Calculated properties

Within GFN1-xTB (tight binding), trigonal ordered Sn0.125Si0.875C in P3m1 is found to have a conventional cell volume of 184.4 Å³ and a number of atoms in the cell of 16.

Within PET-MAD-S 1.6 (machine-learned potential), tetragonal ScInN2 in P4/mmm is found to have a conventional cell volume of 47.92 Å³, a number of formula units Z of 1 and a volume per atom of 11.98 Å³.